C14 Laves phase Mg2Cu3Si; r²SCAN; conventional cell volume (12 atoms): 167.2 Å³
Fr2KAlCl6 in Fm-3m; PBEsol; conventional cell volume: 1193 Å³; number of atoms in the cell: 40; volume per atom: 29.83 Å³
Pb2PtI6 in P21/c; r²SCAN+rVV10; conventional cell volume: 699.8 Å³; number of atoms in the cell: 18; volume per atom: 38.88 Å³
Zn4SSe3 in P4/mmm; LDA; conventional cell volume (8 atoms): 138.5 Å³
Bi2TeI in R-3m; PBE+D3; conventional cell volume (hexagonal axes, 24 atoms): 923.0 Å³
W2CoRu5 in I4/mmm; PBEsol; conventional cell volume: 216.2 Å³; number of atoms in the cell: 16
Ga2PN in P-4m2; MACE-MPA-0 (machine-learned potential); conventional cell volume: 64.38 Å³; number of formula units Z: 1
calcium acetylide in R-3m; PBEsol; conventional cell volume (hexagonal axes, 9 atoms): 148.5 Å³
HfZrTi2Nb4Ge4 in Amm2; MACE-MPA-0 (machine-learned potential); conventional cell volume: 430.7 Å³; number of formula units Z: 2; volume per atom: 17.95 Å³
TiBi in P2_13; PBEsol; conventional cell volume: 167.6 Å³; number of atoms in the cell: 8
ordered Sn0.125Si0.375Ge0.5 in P3m1; GFN1-xTB (tight binding); conventional cell volume: 194.0 Å³; number of atoms in the cell: 8
PbSi4C3Ge2 in R3m; GFN1-xTB (tight binding); conventional cell volume (hexagonal axes, Z = 3): 481.6 Å³; volume per atom: 16.05 Å³
NiTi2 in Fm-3m; PBE; conventional cell volume: 199.6 Å³; number of formula units Z: 4; volume per atom: 16.63 Å³
wolframite-type ScTaO4 in P2/c; PBEsol; conventional cell volume: 139.2 Å³; number of atoms in the cell: 12
Cd4SSe3 in Pm; SevenNet-0 (machine-learned potential); conventional cell volume: 232.0 Å³; number of formula units Z: 1
TiPtS3Se in Cm; vdW-DF3-opt1; conventional cell volume: 230.4 Å³; number of atoms in the cell: 12
Ge7S3SeTe3 in R3m; PBEsol; conventional cell volume (hexagonal axes, Z = 3): 942.3 Å³
Bi2Ti5Sn17O48 in P1; r²SCANh; conventional cell volume (Z = 1): 853.9 Å³
tungsten disilicide in P6/mmm; WC; conventional cell volume (3 atoms): 41.89 Å³; volume per atom: 13.96 Å³
InGa2AlAs4 in Pmm2; PBEsol; conventional cell volume (8 atoms): 192.0 Å³
strontium plumbate in Pm-3m; AM05; conventional cell volume (5 atoms): 77.61 Å³
BaPt2S3 in P4_12_12; PBE; conventional cell volume: 584.7 Å³; number of atoms in the cell: 24; volume per atom: 24.36 Å³
MoCuNi2 in I-4m2; r²SCAN+rVV10; conventional cell volume: 94.40 Å³; number of formula units Z: 2
In3Al2N4As in R3m; HSE06; conventional cell volume (hexagonal axes, Z = 3): 466.7 Å³; volume per atom: 15.56 Å³
Cr10MnCu in C2/m; SevenNet-l3i5 (machine-learned potential); conventional cell volume (Z = 2): 277.0 Å³
trifluoroborane in Cmcm; optB86b-vdW; conventional cell volume: 218.4 Å³; number of atoms in the cell: 16; volume per atom: 13.65 Å³
TaWCo6 in P-6m2; EAM (force field); conventional cell volume: 97.32 Å³; number of atoms in the cell: 8
ordered MnSe0.25Te0.75 in P-6m2; PBE; conventional cell volume (8 atoms): 178.9 Å³
TiNiPd2 in Cmcm; r²SCAN; conventional cell volume (Z = 8): 438.1 Å³
Au5Cu4Ga2 in C2/m; PBEsol; conventional cell volume: 323.2 Å³; number of formula units Z: 2
potassium strontium vanadate in Pnma; r²SCAN; conventional cell volume: 431.5 Å³; number of formula units Z: 4
AlVRe2 in F-43m; LDA; conventional cell volume: 220.6 Å³; number of atoms in the cell: 16